Computed values

* non-crystalline Ge$_{36}$As$_{21}$Te$_{27}$S$_{16}$: r2SCAN with HSE06's shift (remark: a learned potential made the glass; this method failed a lab check: Tauc gap, between like materials) calculated Tauc gap 0.685 eV
* non-crystalline Hf$_{0.53}$Zr$_{0.26}$Al$_{0.13}$Ba$_{0.08}$O$_{1.172}$N$_{0.456}$: r2SCAN with HSE06's shift (remark: a learned potential made the glass) calculated Tauc gap 3.729 eV, n (λ = 633 nm) 2.234
* amorphous Ge29Sb28S43: r2SCAN with HSE06's shift (remark: a learned potential made the glass; this method failed a lab check: Tauc gap, between like materials) calculated Tauc gap 0.710 eV
* non-crystalline Ge$_{20}$As$_{22}$Sb$_{21}$Te$_{37}$: r2SCAN with HSE06's shift (remark: a learned potential made the glass; this method failed a lab check: Tauc gap, between like materials) calculated Tauc gap 0.544 eV
* non-crystalline (ZrO$_{2}$)$_{0.57}$(HfO$_{2}$)$_{0.43}$: r2SCAN with HSE06's shift (remark: a learned potential made the glass) calculated Tauc gap 5.127 eV, n (λ = 633 nm) 2.168
* non-crystalline (Ta$_{2}$O$_{5}$)$_{0.37}$(ZnO)$_{0.411}$(SiO$_{2}$)$_{0.219}$: r2SCAN with HSE06's shift (remark: a learned potential made the glass) calculated Tauc gap 4.764 eV, n (λ = 633 nm) 1.975
* non-crystalline (Ta$_{2}$O$_{5}$)$_{0.7}$(Nb$_{2}$O$_{5}$)$_{0.18}$(Bi$_{2}$O$_{3}$)$_{0.12}$: r2SCAN with HSE06's shift (remark: a learned potential made the glass) calculated Tauc gap 4.278 eV, n (λ = 633 nm) 2.165
* non-crystalline Si$_{0.81}$Ca$_{0.19}$O$_{0.606}$N$_{0.803}$: r2SCAN with HSE06's shift (remark: a learned potential made the glass) calculated Tauc gap 5.140 eV, n (λ = 633 nm) 1.824
* non-crystalline (HfO$_{2}$)$_{0.685}$(TiO$_{2}$)$_{0.191}$(Nb$_{2}$O$_{5}$)$_{0.067}$(Ta$_{2}$O$_{5}$)$_{0.056}$: r2SCAN with HSE06's shift (remark: a learned potential made the glass) calculated Tauc gap 4.400 eV, n (λ = 633 nm) 2.171
* non-crystalline (SiO$_{2}$)$_{0.765}$(Al$_{2}$O$_{3}$)$_{0.117}$(B$_{2}$O$_{3}$)$_{0.117}$: r2SCAN with HSE06's shift (remark: a learned potential made the glass) calculated Tauc gap 7.19 eV, n (λ = 633 nm) 1.479
* non-crystalline As$_{42}$Te$_{23}$Se$_{35}$: r2SCAN with HSE06's shift (remark: a learned potential made the glass; this method failed a lab check: Tauc gap, between like materials) calculated Tauc gap 1.090 eV
* non-crystalline (HfO$_{2}$)$_{0.562}$(SiO$_{2}$)$_{0.357}$(La$_{2}$O$_{3}$)$_{0.081}$: r2SCAN with HSE06's shift (remark: a learned potential made the glass) calculated Tauc gap 5.842 eV, n (λ = 633 nm) 1.889
* non-crystalline (La$_{2}$O$_{3}$)$_{0.362}$(HfO$_{2}$)$_{0.462}$(Al$_{2}$O$_{3}$)$_{0.177}$: r2SCAN with HSE06's shift (remark: a learned potential made the glass) calculated Tauc gap 5.56 eV, n (λ = 633 nm) 1.990
* non-crystalline (Nb$_{2}$O$_{5}$)$_{0.51}$(Ta$_{2}$O$_{5}$)$_{0.37}$(La$_{2}$O$_{3}$)$_{0.12}$: r2SCAN with HSE06's shift (remark: a learned potential made the glass) calculated Tauc gap 4.333 eV, n (λ = 633 nm) 2.129